Simulation summary

At the HSE06+SOC level, p-type conduction in BaScSe$_{2}$F (P4/mmm) shows a Seebeck coefficient at 900 K (doping 1e+18 per cm³) of 593 μV/K, a Seebeck coefficient at 900 K (doping 1e+19 per cm³) of 397 μV/K, a Seebeck coefficient at 900 K (doping 1e+20 per cm³) of 220 μV/K and a Seebeck coefficient at 900 K (doping 1e+21 per cm³) of 120 μV/K. According to HSE06 hybrid DFT, C4H7BrINTe2 (Cc) (at 9 GPa) has a mean electron mass of 1.28 m_e. At the r2SCAN meta-GGA level, La$_{3}$CrS$_{6}$ (lanthanum chromium sulfide) (Pnnm) shows an elastic constant (C11) of 127 GPa, an elastic constant (C12) of 60.3 GPa, an elastic constant (C13) of 50.6 GPa, an elastic constant (C22) of 107 GPa, an elastic constant (C23) of 50.0 GPa and an elastic constant (C33) of 150 GPa. At the HSEsol level, Li2CuSb (F-43m) shows a calculated least direct gap of 1.93 eV, a density of 5.41 g/cm³ and an energy above competing phases of -9 meV/atom. According to r2SCAN meta-GGA, NbIr$_{2}$Ni intermetallic (Cmcm) has a density of states within about 0.2 eV of the Fermi level of 0.835 states/eV per atom. At the r2SCAN meta-GGA level, a neutral Rh-on-Sc antisite in ScRhNiZn (F-43m) (32-atom cell) shows a mean outward shift of the defect site's first shell of neighbours of -0.040 Å and a largest shift of a host atom of 0.051 Å. According to HSE06 hybrid DFT, Ti$_\text{Te}$ in glassy Te$_{0.3333}$O$_{0.6667}$ (mean of the individual site values) (remark: this method missed its lab check; a learned potential made the glass) has a vertical level above valence band (charge -1 to 0) of 1.67 eV and a vertical level below conduction band (charge -1 to 0) of 2.23 eV. According to r2SCAN meta-GGA, V3MnRu2 (P4/mmm) (remark: metallic, and in good metals electrons carry most of the heat) has a bulk over shear modulus of 1.70, a longitudinal sound speed of 5.97 km/s, a transverse sound speed of 3.43 km/s, a mean sound speed of 3.81 km/s, a Debye temperature of 478 K and a minimum lattice thermal conductivity of 1.3 W/(m K). According to r²SCAN+rVV10, K4GeSiSe6 (P1) has a mean electron mass of 1.40 m_e. At the r2SCAN meta-GGA level, half-Heusler HfPtSn shows a shear modulus of 73.5 GPa, a Young's modulus of 190 GPa, a Poisson ratio of 0.29, a density of 12.8 g/cm³, a hydrostatic bulk modulus of 153 GPa and a universal anisotropy index of 0.11. When Mn2GeO4 (Imma) is measured, the density is 5.13 g/cm³ (β, modified spinel, single crystal, X-ray density). According to r²SCAN+U, Mn$_{2}$GeO$_{4}$ (Imma) has an energy above hull of 0.0 meV/atom and a density of 5.11 g/cm³. At the r²SCAN+rVV10 level, Cs$_{2}$BeCrS$_{4}$ (cesium beryllium chromium sulfide) (Fddd) shows a field gradient Vzz (S) of -4.31 ×10²¹ V/m², a field gradient's asymmetry (S) of 0.61, a quadrupole coupling size (S) of 7.23 MHz and a highest NQR line (S) of 3.83 MHz. Measurements on NaSO2 (P2/c) find a density of 2.37 g/cm³. According to r2SCAN meta-GGA, NaSO$_{2}$ (P2/c) has an energy above hull of 185 meV/atom, a cohesive energy of 3.97 eV/atom and a density of 2.44 g/cm³. According to r2SCAN meta-GGA, Bi$_{2}$CdO$_{4}$ (bismuth cadmium oxide) (I4$_{1}$/amd) has a r2SCAN gap without the coupling of 3.32 eV. According to r2SCAN meta-GGA, NbPd$_{12}$Al$_{3}$ intermetallic (P4/mmm) has a mean interband ε2 from 800 to 2500 nm of 39. At the r²SCAN+rVV10 level, SbPO4 (Cmcm) shows a calculated band gap of 4.20 eV.